Simulation summary

Crystal; Symmetry; Functional; Unit-cell volume [Å³]; Number of atoms in the cell
SrAg4Sb4; I4/m; DFT-PBEsol; 494.3; 18